DFT results

formula  symmetry  functional  result
CaB₂SiO₆  R3̄, no. 148  DFT-PBEsol  unit-cell volume (hexagonal axes) 282.8 Å³; number of formula units Z 3
Hg₄ZnSSe₄  Imm2, no. 44  DFT (LDA)  unit-cell volume 525.5 Å³; number of formula units Z 2; volume per atom 26.28 Å³